Calculated properties

Compound & Space group & Case & Method & Tensile surface stress averaged over directions [N/m] \\
\hline
La$_2$Pt$_4$CuSi$_3$ & P-4m2 & (112) facet, PtSi termination above La$_2$Pt$_2$CuSi & r2SCAN meta-GGA & 1.5 \\
MgRu$_2$O$_6$ & P4$_2$/mnm & (110) facet, 2 O termination above O & r2SCAN meta-GGA & 0.6 \\
Sc$_6$Sn$_2$C & Fm-3m & (111) facet, Sc$_3$Sn termination above C & r2SCAN meta-GGA & 1.1 \\
Gd$_2$Cu$_2$In & P4/mbm & (110) facet, a half layer of In termination above Gd & r2SCAN meta-GGA & 0.7 \\
Ge2O3F2 & P-1 & (01-1) surface, ending in F (out of OF2) over half a plane of Ge, OF (out of OF2) and O & r2SCAN meta-GGA & -3.1 \\
SnMoF5 & C2/c & (110) surface, ending in Sn over 2 F & r2SCAN+U & 0.2 \\
BaNiZrS3 & Cmcm & (130)-oriented surface, top layer Ni, then Ba & r2SCAN meta-GGA & 0.7 \\
Pd$_8$In$_2$Se & P4/mmm & (001) facet, a half layer of Se termination above 2 Pd & r2SCAN meta-GGA & 1.2 \\
CaPdPtGe$_2$ & P4/nmm & (100) facet, CaPdPtGe$_2$ termination above CaPdPtGe$_2$ & r2SCAN meta-GGA & 1.0 \\
ZnO & F-43m & (110) facet, ZnO termination above ZnO & r2SCAN meta-GGA & -0.9 \\
Cu2MnTi3S8 & R-3m & (0001) surface, ending in half a plane of Mn over Cu & r2SCAN meta-GGA & -0.6 \\
NaNbO2F2 & P21/c & (001) surface, ending in O over NaF & r2SCAN meta-GGA & 0.3 \\
Ca$_3$Al$_2$As$_4$ & C2/c & (110) facet, Ca termination above As & r2SCAN meta-GGA & 0.3 \\
SrCa$_2$In$_2$Ge & Cmcm & (010) facet, Sr termination above 2 Ca & r2SCAN meta-GGA & 0.7 \\
Ba2LaMoO6 & C2/m & (31-1) surface, ending in O over O and O & r2SCAN+U & 0.7 \\
LaAgIn5 & P4/mmm & (112) surface, ending in 2 In over LaAgIn & r2SCAN meta-GGA & 1.6 \\
L12 Cu$_3$Ag & Pm-3m & (110) facet, a half layer of Cu termination above CuAg & r2SCAN meta-GGA & 1.6 \\
PrRhGe$_3$ & I4mm & (100) facet, PrRhGe$_3$ termination above PrRhGe$_3$ & r2SCAN meta-GGA & 2.4 \\
Ca$_2$Au & Pnma & (100) facet, Ca termination above Ca & r2SCAN meta-GGA & 0.9 \\
Pd2Ag & I4/mmm & (101) surface, ending in half a plane of Ag over Pd & r2SCAN meta-GGA & 1.3 \\
GdMoO$_4$ & I4$_1$/amd & (110) facet, 2 O termination above GdMo & r2SCAN+U & 2.2 \\
MgTeO$_4$ & P2/c & (010) facet, 2 O termination above Mg & r2SCAN meta-GGA & 1.2 \\
Cs2U2O7 & C2/m & (001) surface, ending in Cs over O & r2SCAN meta-GGA & -0.1 \\
delafossite AgInO2 & R-3m & (11-20) surface, ending in AgInO2 over AgInO2 & r2SCAN meta-GGA & 0.5 \\
DyPd2Ga & Pnma & (001) surface, ending in DyGa over 2 Pd & r2SCAN meta-GGA & 1.6 \\
Ir3Ge7 & Im-3m & (211) surface, ending in half a plane of Ge over 2 Ge & r2SCAN meta-GGA & 0.6 \\
Hf2CuGe4 & Cmcm & (001) surface, ending in Hf2CuGe4 over Hf2CuGe4 & r2SCAN meta-GGA & 1.6 \\
Sc5SiTe5 & C2/m & (001) surface, ending in half a plane of Te over Te and Sc & r2SCAN+rVV10 & 0.6 \\
LiUN$_2$ & I4$_1$/amd & (001) facet, N termination above LiU & r2SCAN meta-GGA & 2.2 \\
C$_4$H$_8$Cl$_2$NpO$_3$ & C2/c & (110) facet, H (out of HC) termination above H, C, a half layer of H, a half layer of C, a half layer of H, C, O, C (out of HC) and O & r2SCAN+rVV10 & 0.0 \\
Gd$_3$CoNi & C2/m & (20-1) facet, Gd termination above Gd and Co & r2SCAN meta-GGA & 1.2 \\
HoCu4Cd & F-43m & (100)-oriented surface, top layer half a layer of Ho, then 2 Cu & r2SCAN meta-GGA & 1.1 \\